Computed values

We ran CAM-B3LYP on YSc₂AlN₄ (R3m, #160) and found that its calculated smallest direct gap is 5.814 eV.
We ran HSE06 on ScLiSSe (R3m) and found that its calculated smallest direct gap is 3.243 eV.
We ran HSE06 on BaGa₂Se₂Te₂ (Cccm, #66) and found that its calculated smallest direct gap is 1.987 eV.
We ran HSE06+D3 on HOF (P2₁2₁2₁, #19) (at 3 GPa) and found that its calculated smallest direct gap is 6.439 eV.
When C₆H₁₄F₂N₂O₁₀Sn₂ (P1̄, #2) is calculated with HSE06, the calculated smallest direct gap is 4.049 eV.
We ran HSE06 on BeZn4Se3Te2 (Imm2) (-1.5% uniaxial strain along [010], other dimensions held) and found that its calculated smallest direct gap is 2.350 eV.
When the (110) surface of Sr2RuH6 (Fm-3m) (10.6 Å film) is calculated with HSE06, the calculated smallest direct gap is 3.025 eV.
We ran r2SCAN on NaAgIn₂S₄ (I4̄, #82) and found that its calculated smallest direct gap is 1.570 eV.
When AsCl2Br (P1) (at 8 GPa) is calculated with r2SCAN, the calculated smallest direct gap is 1.710 eV.
We ran B1WC on Ag2CuNbTe4 (P-42m) and found that its calculated smallest direct gap is 2.175 eV.
When ordered Cs₀.₂₅K₀.₂₅Rb₀.₅MgBi (I4mm, #107) (on the lattice of CsKRb2Mg4Sb4) is calculated with RS-DDH, the calculated smallest direct gap is 1.200 eV.
When GeSiC (Imm2, #44) (+3% uniaxial strain along [100]) is calculated with HSE12 (remark: doubtful), the calculated smallest direct gap is 0.672 eV.
We ran HSEsol on ordered Cd₀.₈Hg₀.₂Se (R3m, #160) and found that its calculated smallest direct gap is 0.822 eV.
When BeZnHg3Te5 (Pm) (-2% biaxial strain in the (001) plane) is calculated with PBE0, the calculated smallest direct gap is 1.367 eV.
When NaLaIn₂I₆ (R3, #146) is calculated with HSE06, the calculated smallest direct gap is 3.483 eV.
We ran BEEF-vdW on ordered Ga₀.₂Al₀.₈P (I4̄, #82) (+0.8% biaxial strain in the (001) plane) and found that its calculated smallest direct gap is 2.398 eV.